When K2RhH2F8 (P21/c) is calculated with r2SCAN, the mh at 2° to [001] is 26 m_e and the hole effective mass along b is 29 m_e.
When K3NaCe2O6 (C2/m) is calculated with r2SCAN, the E_above_hull is 0.0 meV per atom, the E_coh is 5.04 eV per atom and the volumetric mass density is 4.29 g/cm³.
When Ge2TeS (P21/m) is calculated with r2SCAN, the bulk modulus K is 22 GPa.
When Na2AgSb (Cmcm) is calculated with r2SCAN+rVV10 (remark: without LO-TO splitting), the highest phonon wavenumber at q = 0 (without LO–TO splitting) is 211 cm⁻¹.
We ran HSE06 on the point defect V_Sn in Cu4CdZnSn2S8 (P-42m) (1d site at (0.5, 0.5, 0)) and found that its transition level ε(+/0) measured from the VBM is 0.67 eV, its transition level ε(+/0) measured down from the CBM is 0.47 eV, its transition level ε(0/-) measured from the VBM is 1.04 eV, its transition level ε(0/-) measured down from the CBM is 0.10 eV, its transition level ε(-/2-) measured from the VBM is 1.07 eV and its transition level ε(-/2-) measured down from the CBM is 0.07 eV.
When MnIr2Al4 (R-3m) is calculated with SOGGA, the D(E) averaged from about 0.2 eV below to about 0.2 eV above EF is 0.319 states/eV per atom, the DOS spin polarization near EF is -18.60 % and the maximum local spin moment is 3.002 μB.
We ran SevenNet-0 (machine-learned potential) on VMn3 (Pm-3m) and found that its lowest q = 0 optical phonon frequency ν_opt (minus sign if imaginary) is 153.7 cm⁻¹.
We ran HSE06 on GaCrMo2O8 (Immm) and found that its largest local moment is 2.40 μB, its μ_0M_s is 0.00 T and its magnetic energy difference ΔE = E_other − EFM (lowest-energy other order) is -7 meV per magnetic atom.
We ran r2SCAN on La3Pd2Sn4 (C2/m) and found that its average imaginary part of the interband relative permittivity (800–2500 nm) is 24.
We ran r2SCAN shifted to the HSE06 gap on Na2Li2IrO4 (C2/m) and found that its static refractive index n(0) is 2.23, its ε_inf is 4.97, its long-wavelength birefringence is 0.800, its 589 nm birefringence is 1.081, its photon energy hν at the 1 per micron onset of direct absorption is 1.60 eV and its theoretical excess of the optical onset over the energy gap is 0.11 eV.
We ran r2SCAN on HfTiSb (P4/nmm) and found that its D(EF) is 0.60 per eV per atom.
We ran r2SCAN+rVV10 on MnGeSe3 (R-3) and found that its maximum phonon frequency is 304 cm⁻¹, its mean vibrational frequency is 150 cm⁻¹, its first-moment Debye temperature is 287 K, its maximum phonon gap is 35 cm⁻¹, its energy of zero-point lattice vibrations is 27.9 meV per atom and its heat capacity per unit mass at constant volume and 298 K is 0.325 J g⁻¹ K⁻¹.